First-principles data

## HgAlInS2Te2 (C2)
PBEsol results
direction-averaged hole mass m_h (harmonic mean): 0.233 m_0

## Ba2SrS3 (Immm)
GLLB-SC results
direction-averaged hole mass m_h (harmonic mean): 0.695 m_0

## lithium aluminum selenide (P-4m2)
HSE06 results
remark: doubtful
direction-averaged hole mass m_h (harmonic mean): 0.963 m_0

## Na2AuGaF6 (C2/m)
HSE06 results
remark: doubtful
direction-averaged hole mass m_h (harmonic mean): 5.859 m_0

## RbAcS2 (P6_3/mmc)
r²SCAN+D4 results
direction-averaged hole mass m_h (harmonic mean): 2.378 m_0

## ordered AuTe0.25Se0.25S1.5 (P1)
PBEsol results
direction-averaged hole mass m_h (harmonic mean): 0.832 m_0
median optical transition energy: 2.540 eV

## Tl2TeCl4IBr (I4)
GLLB-SC results
direction-averaged hole mass m_h (harmonic mean): 1.581 m_0

## PbAg2GeO4 (I222), at 16 GPa
mTASK results
direction-averaged hole mass m_h (harmonic mean): 0.821 m_0

## Cd4Mg2SeTe5 (Cm), lattice parameters set to Hg4Mg2SeTe5 values
r2SCAN results
direction-averaged hole mass m_h (harmonic mean): 0.292 m_0

## CuGa3P2S2 (P-4m2)
r2SCAN results
direction-averaged hole mass m_h (harmonic mean): 0.435 m_0

## C12O12Ru4S4 (I-43m), at 4.5 GPa
HSE06 results
remark: doubtful
direction-averaged hole mass m_h (harmonic mean): 4.216 m_0

## Na2AgCuTe2 (P-6m2)
PBEsol results
remark: doubtful: the gap is so narrow that the bands may be inverted
direction-averaged hole mass m_h (harmonic mean): 0.089 m_0